Computed values

| compound | symmetry | case | theory | remark | result |
|---|---|---|---|---|---|
| Al3 Nb2 Ru1 | P6_3/mmc, no. 194 | (10-10) face, 8.9-Å-thick slab | optB88-vdW | - | N(E) within ~0.2 eV of E_F 0.620 states/eV per atom |
| Ge1 Ti2 | Pnma, no. 62 | - | r2SCAN meta-GGA | - | largest on-site spin moment (sphere-integrated) 0.67 μB; min E(other magnetic orders) − min E(altermagnetic orders) -8.0 meV per magnetic atom |
| Cd1 Se1 Sn1 Te1 | P4mm, no. 99 | - | DFT (PBEsol) | - | E_f -0.36 eV/atom |
| Na2Np2O7 | P21/c | - | r2SCAN meta-GGA | - | Np–O nearest-neighbor distance 1.83 angstrom; Na–O nearest-neighbor distance 2.45 angstrom |
| Au3 Mn1 Pd12 | P4/mmm, no. 123 | neutral palladium-on-gold antisite defect (site 1 of 2), 32-atom supercell | r2SCAN+rVV10 | doubtful | spin polarization P close to the Fermi level -16.77 %; net μ_spin per cell 14.26 μB |
| Ca1 O3 Sn1 | C2/c, no. 15 | - | r2SCAN + spin-orbit coupling | - | valence-band spin splitting 0.00 meV; spin-splitting parameter α of the valence band 0.00 eV Å; magnitude of the conduction-band spin splitting 0.00 meV; conduction-band spin-splitting coefficient α 0.00 eV Å |
| La1 Nb3 O9 | C2, no. 5 | - | r2SCAN shifted to the HSE06 gap | - | energy at which direct absorption first reaches 1 per micrometre 4.04 eV; calculated absorption onset relative to the band gap 0.50 eV; energy at which direct absorption first reaches 10 per micrometre 4.58 eV; α at 589 nm (direct transitions only) 0.00 per μm; theoretical maximum power conversion efficiency of a 0.5 μm thick solar cell from direct absorption 0.2 % |
| C4H20Al4Cl2P2O6 | P-1 | - | r2SCAN+D3(BJ) | - | E_f -0.84 eV/atom |